First-principles data

DFT (r2SCAN) run on Sc₂SbTe (P6₃/mmc, no. 194) finished: volume of the unit cell = 204.6 Å³, number of formula units Z = 2
DFT (r2SCAN) run on ZnMn3Se4 (Pmn21) finished: conventional cell volume = 392.0 Å³, number of formula units Z = 2
DFT (PBEsol) run on K2Zn2O3 (P21/c) finished: unit-cell volume = 207.1 Å³, number of formula units Z = 2
DFT (r2SCAN) run on LiFePt₂ (I4/mmm, no. 139) finished: unit cell volume (Z = 2) = 107.8 Å³, volume per atom = 13.48 Å³
MS0 run on Hf₂V₃Mn (R3̄m, no. 166) finished: cell volume (hexagonal axes) = 275.0 Å³, number of formula units Z = 3
DFT (r2SCAN) run on Pb₂B₅O₉Br (Pnn2, no. 34) finished: unit-cell volume = 868.4 Å³, number of formula units Z = 4, volume per atom = 12.77 Å³
SevenNet-0+D3(BJ) (machine-learned potential) run on LiGdO₂ (I4₁/amd, no. 141) (remark: doubtful: it relaxed to a cell whose proportions differ from the given one's by over 8%) finished: unit cell volume (Z = 4) = 206.3 Å³
DFT (r2SCAN) run on YPo (R-3m) finished: conventional cell volume (hexagonal axes) = 190.6 Å³, number of atoms in the cell = 6
SCAN run on HfZr2TiO8 (C222) finished: volume of the conventional unit cell = 322.1 Å³, number of atoms in the cell = 24
MS2 run on Li₂CdGeS₄ (Pmn2₁, no. 31) finished: volume of the unit cell = 337.1 Å³, number of atoms in the cell = 16, volume per atom = 21.07 Å³
GFN1-xTB (tight binding) run on Ge₇Sn (R3, no. 146) finished: volume of the unit cell (hexagonal axes) = 545.4 Å³, number of formula units Z = 3
DFT (r2SCAN) run on AlGaV₂O₈ (Cm, no. 8) finished: cell volume = 263.8 Å³, number of formula units Z = 2, volume per atom = 10.99 Å³
DFT (r2SCAN) run on Sr₄Ge₃Si (Pmm2, no. 25) finished: unit cell volume (8 atoms) = 228.1 Å³, volume per atom = 28.51 Å³
DFT (PBEsol) run on La₃Au₂ (I4/mmm, no. 139) finished: unit cell volume (10 atoms) = 270.5 Å³, volume per atom = 27.05 Å³
mBEEF run on Ti₈Fe₃Ni (P422, no. 89) finished: cell volume = 176.0 Å³, number of atoms in the cell = 12
hybrid DFT (HSE06) run on RhCu2Mg3 (P4/mmm) finished: unit cell volume = 92.49 Å³, number of atoms in the cell = 6
DFT (r2SCAN) run on Co₃InC (Pm3̄m, no. 221) finished: cell volume V (5 atoms) = 56.00 Å³
DFT-LDA run on CsCl (Pm3̄m, no. 221) finished: cell volume = 62.46 Å³, number of atoms in the cell = 2
DFT (PBEsol) run on Nb₂O₅ (I4/mmm, no. 139) finished: cell volume (14 atoms) = 262.8 Å³
DFT (r2SCAN) run on Mn3SnC (Pm-3m) finished: volume of the unit cell = 68.50 Å³, number of atoms in the cell = 5, volume per atom = 13.70 Å³
DFT (PBEsol) run on BaSrBeAs₂ (Cm, no. 8) finished: volume of the conventional unit cell (20 atoms) = 552.4 Å³
PET-MAD-S 1.6 (machine-learned potential) run on Tl₃ClBr₂ (P6̄m2, no. 187) finished: unit cell volume (6 atoms) = 215.3 Å³
BLYP run on CsCl-type CoAl finished: volume of the conventional unit cell = 23.87 Å³, number of formula units Z = 1
DFT (PBEsol) run on Ta₃WO₈ (Cmmm, no. 65) finished: unit cell volume (24 atoms) = 276.1 Å³, volume per atom = 11.50 Å³
DFT (r2SCAN) run on K₄LiCu₃F₁₂ (Im3̄m, no. 229) finished: cell volume V = 508.8 Å³, number of formula units Z = 2, volume per atom = 12.72 Å³
r2SCAN+rVV10 run on C₁₀H₁₈N₂S₂ (C2/c, no. 15) finished: cell volume V = 1175 Å³, number of atoms in the cell = 128
DFT (PBEsol) run on BaPbTi2O6 (Amm2) finished: unit cell volume (20 atoms) = 254.1 Å³
PET-MAD-S 1.6 (machine-learned potential) run on layered hexagonal MgMoN₂ finished: cell volume = 76.98 Å³, number of formula units Z = 2
SevenNet-0 (machine-learned potential) run on HfGeO₄ (I4̄m2, no. 119) finished: unit cell volume = 151.9 Å³, number of atoms in the cell = 12, volume per atom = 12.66 Å³
PBE+D3(BJ) run on NbSSe (P6₃mc, no. 186) finished: volume of the unit cell (Z = 2) = 120.7 Å³
GFN1-xTB (tight binding) run on AlGa₃P₃As (Cm, no. 8) finished: unit cell volume = 358.3 Å³, number of formula units Z = 2
DFT (r2SCAN) run on KAsS2 (Cc) finished: volume of the conventional unit cell = 464.5 Å³, number of atoms in the cell = 16